Simulation summary

Calculations on NbSc2LiN4 (Fmm2) with DFT-r2SCAN yield a m*h,a of 0.64 m_0, an effective mass of holes in the c direction of 0.67 m_0 and an effective hole mass parallel to b of 22 m_0.
Calculations on KDySe2 (R-3m) with r2SCAN+rVV10 yield a hole effective mass in the ab plane of 0.49 m_0 and an effective mass of holes in the c direction of 3.0 m_0.
With DFT-r2SCAN, we obtain for Al3GdCaO7 (P21) a m*h,a of 3.9 m_0, an effective hole mass parallel to b of 20 m_0 and an effective mass of holes along c* of 22 m_0.
Calculations on AlSr2SbS5 (Cmc21) with DFT-r2SCAN yield a m*h,a of 0.49 m_0, an effective mass of holes in the c direction of 0.95 m_0 and an effective hole mass parallel to b of 10 m_0.
With r2SCAN+rVV10, we obtain for CsTl2LaCl6 (R3) a hole effective mass in the ab plane of 2.4 m_0 and an effective mass of holes in the c direction of 7.5 m_0.
Calculations on Fr3GeS3 (C2/m) with r2SCAN+rVV10 yield an effective hole mass parallel to b of 1.2 m_0, a hole effective mass at 3° from the c* axis of 1.3 m_0 and a hole effective mass mh* at 3° from [100] of 2.2 m_0.
Calculations on ZnNa6S4 (P63mc) with DFT-r2SCAN yield a hole effective mass in the ab plane of 3.7 m_0 and an effective mass of holes in the c direction of 0.58 m_0.
Calculations on AmRaO3 (R-3c) with DFT-r2SCAN yield a hole effective mass in the ab plane of 4.1 m_0 and an effective mass of holes in the c direction of 3.3 m_0.
Calculations on Ba3Te2Se (Immm) with r2SCAN+rVV10 yield a m*h,a of 0.54 m_0, an effective mass of holes in the c direction of 0.80 m_0 and an effective hole mass parallel to b of 0.82 m_0.
Calculations on AuHF6 (C2) with r2SCAN+rVV10 yield a hole effective mass mh* at 3° from the (100) normal of 3.4 m_0 and a mh at 3° to [001] of 16 m_0.
With r2SCAN+rVV10, we obtain for PuTlKCl6 (P-31c) a hole effective mass in the ab plane of 14 m_0 and an effective mass of holes in the c direction of 10 m_0.
With DFT-r2SCAN, we obtain for BeBiF5 (C2/c) a hole effective mass at 3° from [101] of 0.42 m_0, a hole effective mass at 2° from [10−1] of 1.2 m_0 and an effective hole mass parallel to b of 43 m_0.